Within HSE06 with r²SCAN's spin-orbit shift, In2Se3-tet/PtSTe bilayer is found to have a calculated band gap E_g of PtSTe of 1.230 eV and a calculated band gap E_g of In2Se3-tet of 1.504 eV.